{"formula": "CaU2WO10", "sg": "P1", "xc": "r2SCAN", "cell volume per atom [Å³ per atom]": 14.5}
{"formula": "trigonal VBr2", "sg": "P-3m1, No. 164", "xc": "r²SCAN+U+rVV10", "magnetic moment per atom [μB/atom]": 0.00}
{"formula": "orthorhombic MnVP2 (010) surface", "sg": "Pmn2_1, No. 31", "case": "15.8 Å thick film", "xc": "PBEsol", "remark": "doubtful", "density of states within about 0.2 eV of the Fermi energy [states/eV per atom]": 0.827}
{"formula": "Li3MgAlTe2Se2", "sg": "P21/c", "xc": "r²SCAN+rVV10", "magnetic moment per atom [μB/atom]": 0.00}